At the r²SCAN+rVV10 level, a Nd2BiTe4(011) slab (space group Imma) shows a specific surface energy of 0.40 J/m2.
At the MACE-MPA-0 (machine-learned potential) level, a TiRh(001) slab (space group Cmcm) (8.5 Å thick) shows a specific surface energy of 1.87 J/m2.
At the r2SCAN level, an In7Ga3(1-20) slab (space group P-1) (terminated by In7Ga3 over In7Ga3) shows a specific surface energy of 0.41 J/m2.
At the r2SCAN level, a Ni3Ge2(100) slab (space group Pmma) (terminated by half a plane of NiGe2 over 2 Ni) shows a specific surface energy of 1.75 J/m2.
According to r2SCAN, the (111) surface of Fe3Ge (space group Pm-3m) (ending in Fe3Ge over Fe3Ge) has a specific surface energy of 1.79 J/m2.
At the r2SCAN level, a double perovskite Ca2AlNbO6(001) slab shows a specific surface energy of 1.41 J/m2.
According to r2SCAN, a half-Heusler NbIrGe(311) slab (space group F-43m) (remark: may be polar) has a specific surface energy of 2.67 J/m2.
At the r2SCAN level, the (100) surface of fluorite-type PtAl2 (space group Fm-3m) (ending in half a plane of Pt over 2 Al) shows a specific surface energy of 1.86 J/m2.
According to r2SCAN, a RbYTe2(10-10) slab (space group P63/mmc) has a specific surface energy of 0.37 J/m2.
According to HSE06, an YAg2Al(110) slab (space group Fm-3m) (9.5 Å thick) (remark: doubtful: it includes the strain energy of another functional's geometry) has a specific surface energy of 1.16 J/m2.
According to r2SCAN, a La3Th2Ge3(10-10) slab (space group P63/mcm) has a specific surface energy of 0.93 J/m2.
At the r2SCAN level, a BiAlO4(010) slab (space group Cmmm) (terminated by O over BiAlO2) shows a specific surface energy of 0.86 J/m2.
At the r²SCAN+rVV10 level, a Tl2HfSeS2(10-3) slab (space group P21/m) shows a specific surface energy of 0.29 J/m2.
According to MS0, the (001) surface of Bi2SSe2 (space group Pnma) (17.3 Å film) (remark: doubtful: it includes the strain energy of another functional's geometry) has a specific surface energy of 0.25 J/m2.
At the r2SCAN level, a CaTiF6(100) slab (space group C2/m) (4.1 Å thick) shows a specific surface energy of 0.39 J/m2.
At the r2SCAN level, a NbSn2(010) slab (space group Fddd) (terminated by half a plane of Nb2Sn2 over Sn) shows a specific surface energy of 1.16 J/m2.
According to r2SCAN, the (011) surface of Ta3Mo5 (space group Immm) (ending in half a plane of Ta over Mo, Mo, Ta, Mo and Ta) has a specific surface energy of 3.29 J/m2.
According to r2SCAN, a ScHfVAl3(02-21) slab (space group R3m) has a specific surface energy of 1.82 J/m2.
According to r²SCAN+rVV10, an Ag2GeMo2S3(001) slab (space group Pm) has a specific surface energy of 0.82 J/m2.
At the r2SCAN level, a Mg2IrGa3(001) slab (space group Cmcm) shows a specific surface energy of 0.83 J/m2.
At the r²SCAN+rVV10 level, the (0001) surface of Mg2Al2Se5 (space group P-3m1) (ending in Se over Al) shows a specific surface energy of 0.12 J/m2.
At the r2SCAN level, an AlTi4N5(110) slab (space group I4/mmm) shows a specific surface energy of 1.46 J/m2.
At the r2SCAN level, a L21 Co2MnGe(111) slab shows a specific surface energy of 2.38 J/m2.
According to r2SCAN, a LuRu2Ga(100) slab (space group Fm-3m) has a specific surface energy of 1.57 J/m2.
According to r2SCAN, a Ba4Pt11In(0001) slab (space group R3m) has a specific surface energy of 0.95 J/m2.
At the r²SCAN+rVV10 level, a Mg2GaSbN4(010) slab (space group Pmn21) shows a specific surface energy of 1.49 J/m2.
At the r2SCAN level, a Ca3IrO6(01-12) slab (space group R-3) shows a specific surface energy of 1.07 J/m2.
At the r²SCAN+rVV10 level, a Sn15GeH64(010) slab (space group P1) shows a specific surface energy of 0.09 J/m2.
According to r2SCAN, a BaHgGeTe4(111) slab (space group Ama2) has a specific surface energy of 0.31 J/m2.
At the PBEsol level, an AgCuSn(100) slab (space group I4/mmm) (4.1 Å thick) shows a specific surface energy of 0.92 J/m2.
At the r²SCAN+rVV10 level, a TlGa2I3(10-2) slab (space group P21/m) shows a specific surface energy of 0.26 J/m2.
According to r²SCAN+rVV10, a MgSn2Bi2(010) slab (space group Cmc21) has a specific surface energy of 0.35 J/m2.